Simulation summary

When TlBC<sub>4</sub>N<sub>4</sub> (I4<sub>1</sub>/a) is calculated with r2SCAN+rVV10, the conventional cell volume (Z = 4) is 676.0 Å³. We ran GFN1-xTB (tight binding) on zinc-blende InP (F-43m) and found that its conventional cell volume is 213.3 Å³, its number of atoms in the cell is 8 and its volume per atom is 26.66 Å³. We ran SCAN on Ba4Cu3Ge20 (Pm-3n) and found that its conventional cell volume is 1205 Å³, its number of formula units Z is 2 and its volume per atom is 22.32 Å³. We ran r2SCAN+rVV10 on Nb<sub>2</sub>I<sub>5</sub>Br<sub>3</sub> (P1) and found that its conventional cell volume (10 atoms) is 340.2 Å³. We ran DFT (PBEsol) on SnGe<sub>6</sub>Si (Cm) and found that its conventional cell volume is 382.4 Å³ and its number of atoms in the cell is 16. We ran DFT (PBEsol) on thortveitite-type Sc<sub>2</sub>Ge<sub>2</sub>O<sub>7</sub> and found that its conventional cell volume is 273.8 Å³ and its number of atoms in the cell is 22. When Ti2GaN (P63/mmc) is calculated with HSE06 hybrid DFT, the conventional cell volume (Z = 2) is 102.1 Å³. We ran HSE06 hybrid DFT on alpha-PbO2-type GeO2 (Pbcn) and found that its conventional cell volume (Z = 4) is 109.0 Å³ and its volume per atom is 9.084 Å³. When V3Pb (Cmcm) is calculated with DFT (PBEsol), the conventional cell volume is 249.8 Å³ and the number of atoms in the cell is 16. We ran rev-vdW-DF2 on WSeTe (P-6m2) and found that its conventional cell volume is 138.2 Å³ and its number of atoms in the cell is 6. We ran DFT-LDA on MnP-type FeAs and found that its conventional cell volume (Z = 4) is 101.1 Å³. We ran DFT (PBE) on In<sub>2</sub>TlGaTe<sub>4</sub> (I222) and found that its conventional cell volume (16 atoms) is 528.7 Å³ and its volume per atom is 33.04 Å³. We ran r2SCAN meta-GGA on H2Si2O3 (Fdd2) and found that its conventional cell volume (56 atoms) is 810.9 Å³. We ran MACE-MPA-0 (machine-learned potential) on Co<sub>2</sub>PtNi<sub>8</sub> (C2/m) and found that its conventional cell volume (Z = 2) is 251.4 Å³ and its volume per atom is 11.43 Å³. We ran DFT (PBEsol) on Pd<sub>3</sub>HgPbS<sub>2</sub> (R-3m) and found that its conventional cell volume (hexagonal axes, Z = 3) is 409.1 Å³. We ran Stillinger-Weber (force field) on Cd<sub>2</sub>HgS<sub>3</sub> (Cmc2<sub>1</sub>) and found that its conventional cell volume is 598.4 Å³, its number of atoms in the cell is 24 and its volume per atom is 24.93 Å³. When In<sub>3</sub>P<sub>2</sub>As (Cm) is calculated with DFT (PBEsol), the conventional cell volume is 630.9 Å³ and the number of formula units Z is 4. We ran DFT (PBEsol) on CsCl-type RuSi and found that its conventional cell volume (Z = 1) is 24.65 Å³ and its volume per atom is 12.32 Å³. When Cs2TeI6 (Fm-3m) is calculated with optB88-vdW, the conventional cell volume is 1615 Å³ and the number of formula units Z is 4. When WSi3C4 (P3m1) is calculated with DFT-LDA, the conventional cell volume (8 atoms) is 85.82 Å³. When Sb<sub>2</sub>AsS<sub>2</sub> (C2/m) is calculated with HSE06+D3(BJ), the conventional cell volume (Z = 4) is 449.9 Å³ and the volume per atom is 22.49 Å³. We ran r2SCAN meta-GGA on GaGe (Cm) and found that its conventional cell volume is 167.8 Å³ and its number of atoms in the cell is 8. When Co<sub>2</sub>AlSn<sub>2</sub> (P-3m1) is calculated with r2SCAN meta-GGA, the conventional cell volume (5 atoms) is 78.95 Å³. We ran SevenNet-0 (machine-learned potential) on La<sub>5</sub>Sb<sub>4</sub>As (Immm) and found that its conventional cell volume is 679.0 Å³ and its number of formula units Z is 2. We ran r2SCAN meta-GGA on YRhWO<sub>6</sub> (P2<sub>1</sub>/c) and found that its conventional cell volume (36 atoms) is 446.0 Å³. We ran r2SCAN+D4 on TiSe2 (R-3m) and found that its conventional cell volume (hexagonal axes, Z = 3) is 207.1 Å³. We ran r2SCAN meta-GGA on FePt<sub>5</sub>Cu<sub>2</sub> (I4/mmm) and found that its conventional cell volume is 225.1 Å³ and its number of atoms in the cell is 16. When InBiSe<sub>2</sub> (C2/c) is calculated with MACE-MPA-0 (machine-learned potential), the conventional cell volume (Z = 4) is 470.3 Å³. When Mg<sub>5</sub>PdIn<sub>6</sub> (Immm) is calculated with r2SCAN meta-GGA, the conventional cell volume (Z = 2) is 517.2 Å³. When RbAuCl4 (C2/c) is calculated with r2SCAN meta-GGA, the conventional cell volume (Z = 4) is 710.4 Å³. When TiPtPdAu (I-4m2) is calculated with EAM (force field), the conventional cell volume is 129.1 Å³ and the number of formula units Z is 2. When Sr3Yb2As3 (P63/mcm) is calculated with r2SCAN+rVV10, the conventional cell volume (16 atoms) is 451.4 Å³.